r2SCAN predicts that the La-Rh compound La₃Rh₂ (R-3c, rhombohedral) has a lanthanum 5d density of states at the Fermi energy per eV per lanthanum atom of 0.53, a lanthanum 4f density of states at the Fermi energy per eV per lanthanum atom of 0.056 and a rhodium 4d density of states at the Fermi energy per eV per rhodium atom of 0.13.
r2SCAN gives the niobium nickel silicide Nb₆Ni₁₆Si₇ (Fm-3m, cubic) a niobium 4d density of states at the Fermi energy per eV per niobium atom of 0.98, a nickel 3d density of states at the Fermi energy per eV per nickel atom of 0.62 and a silicon 3p density of states at the Fermi energy per eV per silicon atom of 0.19.
r2SCAN predicts that the Zn-Sn compound Zn₂Sn (Imm2, orthorhombic) has a zinc 3d density of states at the Fermi energy per eV per zinc atom of 0.009, a tin 5s density of states at the Fermi energy per eV per tin atom of 0.042 and a tin 5p density of states at the Fermi energy per eV per tin atom of 0.47.
r2SCAN gives the Sr-Mg-Au-Al compound SrMgAu₄Al₂ (R-3m, rhombohedral) a strontium 4d density of states at the Fermi energy per eV per strontium atom of 0.43, a gold 5d density of states at the Fermi energy per eV per gold atom of 0.075 and an aluminum 3p density of states at the Fermi energy per eV per aluminum atom of 0.43.
r2SCAN predicts that Pt8Al2Si (C2/m) has a platinum 5d density of states at the Fermi energy per eV per platinum atom of 0.38, an aluminum 3p density of states at the Fermi energy per eV per aluminum atom of 0.17 and a silicon 3p density of states at the Fermi energy per eV per silicon atom of 0.12.
r2SCAN gives Au₆Ge₂Bi (C2/m, monoclinic) a gold 5d density of states at the Fermi energy per eV per gold atom of 0.098, a germanium 4s density of states at the Fermi energy per eV per germanium atom of 0.087, a germanium 4p density of states at the Fermi energy per eV per germanium atom of 0.46, a bismuth 6s density of states at the Fermi energy per eV per bismuth atom of 0.022 and a bismuth 6p density of states at the Fermi energy per eV per bismuth atom of 0.58.
r2SCAN predicts that YSc2HfS6 (R3) has an yttrium 4d density of states at the Fermi energy per eV per yttrium atom of 0.72, a scandium 3d density of states at the Fermi energy per eV per scandium atom of 1.14, a hafnium 5d density of states at the Fermi energy per eV per hafnium atom of 1.26 and a sulfur 3p density of states at the Fermi energy per eV per sulfur atom of 0.059.
r2SCAN+rVV10 gives Y8CuTe4Se3 (R-3m) an yttrium 4d density of states at the Fermi energy per eV per yttrium atom of 0.86, a copper 3d density of states at the Fermi energy per eV per copper atom of 0.099, a tellurium 5s density of states at the Fermi energy per eV per tellurium atom of 0.004, a tellurium 5p density of states at the Fermi energy per eV per tellurium atom of 0.14 and a selenium 4p density of states at the Fermi energy per eV per selenium atom of 0.060.
r2SCAN predicts that ScZrNiSi2 (C2/m) has a scandium 3d density of states at the Fermi energy per eV per scandium atom of 0.47, a zirconium 4d density of states at the Fermi energy per eV per zirconium atom of 0.64, a nickel 3d density of states at the Fermi energy per eV per nickel atom of 0.52 and a silicon 3p density of states at the Fermi energy per eV per silicon atom of 0.20.
r2SCAN gives the Ca-Mg-Cu compound Ca₂MgCu₂ (Immm, orthorhombic) a calcium 3d density of states at the Fermi energy per eV per calcium atom of 0.58 and a copper 3d density of states at the Fermi energy per eV per copper atom of 0.071.
r2SCAN predicts that the Np-Sn compound NpSn₃ (Pm-3m, cubic) has a neptunium 6d density of states at the Fermi energy per eV per neptunium atom of 0.33, a neptunium 5f density of states at the Fermi energy per eV per neptunium atom of 0.96, a tin 5s density of states at the Fermi energy per eV per tin atom of 0.061 and a tin 5p density of states at the Fermi energy per eV per tin atom of 0.29.
r2SCAN predicts that LaYSc4 (Cmcm) has a lanthanum 5d density of states at the Fermi energy per eV per lanthanum atom of 0.65, a lanthanum 4f density of states at the Fermi energy per eV per lanthanum atom of 0.20, an yttrium 4d density of states at the Fermi energy per eV per yttrium atom of 0.68 and a scandium 3d density of states at the Fermi energy per eV per scandium atom of 1.20.